DFT results

Hg2Mg7Ca2 (Ibam) | r2SCAN | net moment: 0.00 μB per atom
Sn2Ru5Mg2Sb (R-3m) | r2SCAN | net moment: 0.00 μB per atom